{"compound": "HfCoPdIn", "space_group": "P42/mmc", "method": "PBEsol+DMFT", "γ [mJ/(mol K²)]": 15.592}
{"compound": "orthorhombic ordered Ta0.5Nb0.5Zn3", "space_group": "Pmm2", "method": "PBEsol+DMFT", "γ [mJ/(mol K²)]": 5.768}
{"compound": "orthorhombic dicalcium ruthenate (Ca2RuO4)", "space_group": "Cmce", "method": "PBEsol+DMFT", "γ [mJ/(mol K²)]": 46.536}
{"compound": "V2NiPt2Pd", "space_group": "Pmm2", "method": "PBEsol+DMFT", "γ [mJ/(mol K²)]": 16.014}
{"compound": "Co2CuNiP2", "space_group": "P-4m2", "method": "PBEsol+DMFT", "γ [mJ/(mol K²)]": 9.624}
{"compound": "orthorhombic C2 Hf1 V2", "space_group": "Immm", "system": "with the lattice vectors of TiV2C2", "method": "PBEsol+DMFT", "γ [mJ/(mol K²)]": 4.450}
{"compound": "cubic titanium(IV) carbide (TiC)", "system": "+1.5% axial strain in the [001] direction", "method": "PBEsol+DMFT", "γ [mJ/(mol K²)]": 0.678, "observed": "unstrained TiC (B1 (NaCl type), Fm-3m): Sommerfeld coefficient = 0.51 mJ/(mol K²)"}
{"compound": "cubic Cr1 Fe4 Rh1", "space_group": "F-43m", "system": "(001) biaxial strain, ε = +1.5%", "method": "PBEsol+DMFT", "γ [mJ/(mol K²)]": 143.16}
{"compound": "trigonal Al1 Ru1 W1", "space_group": "P3112", "system": "with the lattice vectors of WCuAl", "method": "PBEsol+DMFT", "γ [mJ/(mol K²)]": 5.391}
{"compound": "VPt", "space_group": "P4/mmm", "system": "-2% biaxial strain in the (001) plane", "method": "PBEsol+DMFT", "γ [mJ/(mol K²)]": 4.176}
{"compound": "TaMoB2", "space_group": "C2", "method": "PBEsol+DMFT", "γ [mJ/(mol K²)]": 3.988}
{"compound": "tetragonal Ni5 P1 Tl1", "space_group": "P4/mmm", "method": "PBEsol+DMFT", "γ [mJ/(mol K²)]": 4.970}